Computed values

formula, symmetry, functional, result
rhombohedral Ga3Se3S, "R-3m, No. 166", DFT-PBEsol, unit cell volume (hexagonal axes) 897.7 Å³; number of formula units Z 6
orthorhombic CuRuO4, "Pnc2, No. 30", DFT-r2SCAN, conventional cell volume 119.8 Å³; number of atoms in the cell 12
Ti4NbRuC3N3, Pm, DFT-PBEsol, conventional cell volume (12 atoms) 118.5 Å³; volume per atom 9.873 Å³
Y3Ni6Ga2, Im-3m, DFT-r2SCAN, unit-cell volume (44 atoms) 693.4 Å³; volume per atom 15.76 Å³
monoclinic PbSnCdSe3, "C2, No. 5", DFT-HSE06, cell volume 319.7 Å³; number of atoms in the cell 12; volume per atom 26.65 Å³
monoclinic GeAs, C2/m, r2SCAN+D4, cell volume (24 atoms) 579.6 Å³
orthorhombic NaSrHO, "Amm2, No. 38", DFT-r2SCAN, conventional cell volume (56 atoms) 896.6 Å³
tetragonal Ba4Zr3S10, "I4/mmm, No. 139", PBE0, volume of the conventional unit cell 892.7 Å³; number of atoms in the cell 34; volume per atom 26.26 Å³
LiBe2CdGe, P4/nmm, DFT-PBE, cell volume V 158.3 Å³; number of atoms in the cell 10
hexagonal GeSiO4, "P6_3, No. 173", DFT-r2SCAN, unit-cell volume 197.5 Å³; number of formula units Z 2
orthorhombic Sc3Se, "Cmcm, No. 63", PET-OMAD-S (machine-learned potential), volume of the conventional unit cell 327.8 Å³; number of formula units Z 4
orthorhombic Ag2GeS3, "Cmc2_1, No. 36", DFT-PBE, unit cell volume 551.8 Å³; number of formula units Z 4; volume per atom 22.99 Å³
monoclinic Mg2ZrSO3, "Cm, No. 8", DFT-r2SCAN, unit cell volume (14 atoms) 209.0 Å³
tetragonal Li2PbSnTe4, "I-4, No. 82", PET-OMAD-S (machine-learned potential), volume of the conventional unit cell 565.3 Å³; number of atoms in the cell 16
NaAu3Si, R-3m, DFT-r2SCAN, "volume of the unit cell (hexagonal axes, 30 atoms) 723.6 Å³"
orthorhombic Nb5Pt3, "Cmmm, No. 65", DFT-HSE06, unit cell volume 265.9 Å³; number of atoms in the cell 16
cubic GdIr4Sn, "F-43m, No. 216", DFT-r2SCAN, unit cell volume (Z = 4) 424.3 Å³
trigonal cerium oxyselenide, "P-3m1, No. 164", DFT-PBEsol, conventional cell volume (5 atoms) 92.74 Å³
tetragonal zinc(II) sulfide, "I4/m, No. 87", PET-OMAD-S (machine-learned potential), volume of the unit cell 367.0 Å³; number of atoms in the cell 16; volume per atom 22.94 Å³
CsRb2InBr4, P2/m, DFT-PBEsol, unit cell volume 321.6 Å³; number of atoms in the cell 8
KAsF6, C2/m, DFT-HSE06, unit cell volume (Z = 2) 260.2 Å³
orthorhombic Co4IrPtNi2Al8, "Fmm2, No. 42", DFT-PBEsol, cell volume 775.7 Å³; number of formula units Z 4
rhombohedral ordered Sn2.5Si0.5Pb2, "R3m, No. 160", DFT-PBE, "unit cell volume (hexagonal axes, 30 atoms) 1127 Å³"
orthorhombic Al2BP3, "Imm2, No. 44", DFT-PBEsol, unit-cell volume (12 atoms) 206.0 Å³